{"formula": "ordered Ag2SnSe0.5S1.5Te", "sg": "P1", "xc": "SevenNet-0+D3(BJ) (machine-learned potential)", "S-wave velocity of the polycrystalline material [km/s]": 0.909, "Debye temperature ΘD from the average sound velocity [K]": 102.4}
{"formula": "AsF5KORb", "sg": "Imm2", "xc": "GGA-PBEsol", "S-wave velocity of the polycrystalline material [km/s]": 1.552, "Debye temperature ΘD from the average sound velocity [K]": 202.7}
{"formula": "AgAlCuGaTe4", "sg": "I-4", "xc": "GAM", "S-wave velocity of the polycrystalline material [km/s]": 1.871, "Debye temperature ΘD from the average sound velocity [K]": 196.2}
{"formula": "Pt4Al3Sn5", "sg": "P-43m", "xc": "PET-OMAD-S (machine-learned potential)", "S-wave velocity of the polycrystalline material [km/s]": 1.604, "Debye temperature ΘD from the average sound velocity [K]": 198.6}